crystal	space group	theory	shear modulus G [GPa]	Young's modulus (Y) [GPa]
MgPdPtCu	I4/mmm	r2SCAN	52	140
Sc<sub>2</sub>RuB<sub>6</sub>	Cmmm	PBE	194	450